First-principles data

According to r2SCAN meta-GGA, AgCuZnGeTe<sub>4</sub> in I-4, No. 82 ((001) in-plane biaxial strain of +1.5%, no out-of-plane cell relaxation) has a mean nearest-neighbor separation of 2.632 Å, a min. Te–1NN distance of 2.579 Å and a maximum first-shell Te–neighbour separation r<sub>max</sub> of 2.770 Å.